Calculated properties

Crystal & Space group & Case & Functional & Inelastic lifetime τ of 2 eV electrons in the G0W0 approximation [fs] & Electron inelastic mean free path λ at 2 eV in the G0W0 approximation [nm] & τ_h at 2 eV (G₀W₀) [fs] & Hole λ_inel (2 eV, G₀W₀) [nm] & Electron inelastic mean free path λ at 5 eV in the G0W0 approximation [nm] \\
\hline
rhombohedral Zn5Ga3Al3 & No. 160 & start: r²SCAN & G₀W₀@r²SCAN & 13.1 & 16.3 & 13.2 & 15.2 & 4.0 \\